First-principles data

[r2SCAN] Sr6Mg23 (Fm-3m), (100)-oriented surface, outermost layer Sr4Mg3, subsurface 4 Mg: work function = 2.81 eV
[r2SCAN] YCoSn2 (Immm): states at Fermi level with spin-orbit coupling = 0.42 per eV per atom
[r2SCAN] Li2PtSi3 (P63/mmc): magnetic moment = 0.00 μB per atom
[r2SCAN] La2Pd2Cu15 (R-3m): states at the Fermi level = 0.31 per eV per atom